DFT results

| crystal | space group | functional | result |
|---|---|---|---|
| TlGaAs2 | I-42d | r²SCAN+rVV10 | volume of the unit cell (Z = 4) 416.0 Å³; volume per atom 26.00 Å³ |
| VS (vanadium monosulfide) | R-3m | DFT (PBE) | volume of the conventional unit cell (hexagonal axes) 92.80 Å³; number of formula units Z 3; volume per atom 15.47 Å³ |